We ran r²SCAN+rVV10 on CsGa3S5 (P2_1/c, No. 14) (at 300 kelvin) and found that its frequency at 50% cumulative lattice thermal conductivity is 27 cm-1 and its frequency at 90% cumulative lattice thermal conductivity is 140 cm-1.
When C8H8O (P2_1/c, No. 14) is calculated with r²SCAN+rVV10, the electron effective mass m* is 2.80 m_e.
We ran DFT (r2SCAN) on Zr3CuC (Cmcm, No. 63) and found that its unscreened free-carrier plasma energy ħω_p is 2.85 eV, its lowest bare plasma energy over all polarisations is 2.60 eV, its lowest plasmon frequency is 16.93 eV, its plasmonic figure of merit −ε′/ε″ at 633 nm is 0.36, its fraction of incident sunlight absorbed by an opaque specimen is 46 % and its visible light transmission (VLT) through a 10 nm film is 38 %.
When Fe2Co3Mn (P4mm) is calculated with r²SCAN+rVV10, the average volume per atom is 11.6 Å^3/atom.
We ran r²SCAN+rVV10 on Fr2AuOH (P21/m) and found that its 5d orbital population per Au atom (occupied states) is 9.9, its occupied Au 5d band centre relative to the VBM is -1.65 eV, its 2p orbital population per O atom (occupied states) is 5.2, its occupied O 2p band centre relative to the VBM is -1.80 eV, its 1s orbital population per H atom (occupied states) is 0.3 and its occupied H 1s band centre relative to the VBM is -4.52 eV.
When PbNiMo2O8 (P-3m1, No. 164) is calculated with r²SCAN+U, the magnetic moment is 0.17 μB per atom.
When Ca2CdO3 (I4/mmm, No. 139) is calculated with hybrid DFT (HSE06), the calculated bandgap is 3.05 eV.
We ran DFT (r2SCAN) on a (100)-oriented surface of SrCu2SiS4 (I-42m, No. 121) (15.3 Å slab) and found that its E_surf is 0.43 J/m².
We ran r²SCAN+rVV10 on SrMgTe2 (P2/m, No. 10) and found that its mass per unit volume is 4.31 g/cm3, its energy relative to competing phases is 92 meV/atom and its cohesion energy is 3.63 eV atom⁻¹.
We ran HSE06 with spin–orbit coupling on the AlAs/HgxZn1−xSe (x = 0.25) heterojunction, strained to Ge (110) and found that its valence-band edge of AlAs above that of Hg0.25Zn0.75Se is 0.172 eV, its calculated bandgap of AlAs is 1.967 eV and its calculated bandgap of Hg0.25Zn0.75Se is 1.459 eV.
We ran r²SCAN+rVV10 on a (210)-oriented surface of BiPtTe (P2_13, No. 198) (top layer half a layer of Pt, then BiTe) and found that its work function φ is 4.45 eV.
When TiP (P6_3/mmc, No. 194) is calculated with DFT (r2SCAN), the Ti 3d PDOS at EF (states/eV/Ti atom) is 1.33 and the P 3p PDOS at EF (states/eV/P atom) is 0.056.